Computed values

CsRbCaH4 [I4mm, no. 107] by r2SCAN+D4 → unit-cell volume 308.7 Å³, number of atoms in the cell 14